Computed values

## Al2PtRu2IrMn2 (P-4m2)
HSEsol results
remark: another spin order may be lower
net magnetic moment per f.u.: 7.53 μB

## Nb4Sr3O12 (P4/mmm)
r²SCAN results
remark: the magnetic order is undecided
net magnetic moment per f.u.: 0.00 μB

## Sr6Mg2CO16B4 (Fd-3)
r²SCAN results
net magnetic moment per f.u.: 0.00 μB

## CdMg2S3 (Fdd2)
r²SCAN results
net magnetic moment per f.u.: 0.00 μB